Computed values

We ran r2SCAN meta-GGA on Ga1 Ge3 N5 (space group P1, #1) and found that its density is 5.41 g cm⁻³, its energy above the convex hull of competing phases is 109 meV per atom and its cohesive energy is 4.43 eV/atom.
We ran r2SCAN+rVV10 on F7 In3 Zr1 (space group P1, #1) and found that its switching energy barrier ΔE (upper limit) is 85.7 meV per atom, its upper bound to the double-well depth of the polar distortion is 26.5 meV per atom and its excess energy of the non-polar reference phase over the polar crystal is 26.5 meV per atom.
We ran r2SCAN+rVV10 on C3H8ClNO2 (space group P2_1/c, #14) and found that its E(VB) − E(VB−1) is 0.03 eV.
We ran GGA-PBEsol on vacancy-ordered double perovskite Rb2WCl6 and found that its lowest zone-centre optic mode frequency (negative when imaginary) is 54.33 cm^-1.